At the SOGGA level, magnesium beryllium selenide (MgBe<sub>3</sub>Se<sub>4</sub>) [P-43m] shows a bulk modulus B of 71 GPa.

According to r2SCAN, intermetallic Nb<sub>2</sub>W<sub>6</sub>Mn [P-3m1] has a bulk modulus B of 238 GPa.

At the r2SCAN level, Y2Ag3 [I4/mmm] shows a bulk modulus B of 77 GPa.

At the PBEsol level, Np [Pnma] shows a bulk modulus B of 199 GPa. When Np (Pnma) is measured, the bulk modulus is 118 GPa (α, 298 K, high-pressure X-ray diffraction).

According to r2SCAN, intermetallic Ti<sub>3</sub>Ag [P4/nmm] has a bulk modulus B of 112 GPa.

According to r2SCAN, barium cobalt oxide (Ba<sub>2</sub>Co<sub>3</sub>O<sub>8</sub>) [R-3m] has a bulk modulus B of 120 GPa.

According to r2SCAN, copper gold silicide (CuAu<sub>4</sub>Si) [P-1] has a bulk modulus B of 128 GPa.

According to r2SCAN, intermetallic Ru<sub>4</sub>Ir<sub>5</sub> [I4/mmm] has a bulk modulus B of 363 GPa.

According to r2SCAN, Ti3CO [C2/c] has a bulk modulus B of 187 GPa.

According to r2SCAN+rVV10, AuAsSe [P2<sub>1</sub>/c] has a bulk modulus B of 40 GPa.

According to r2SCAN, intermetallic V<sub>2</sub>AuSn [I4/mmm] has a bulk modulus B of 126 GPa.

At the r2SCAN level, yttrium ruthenium boride (YRu<sub>3</sub>B<sub>2</sub>) [P6/mmm] shows a bulk modulus B of 236 GPa.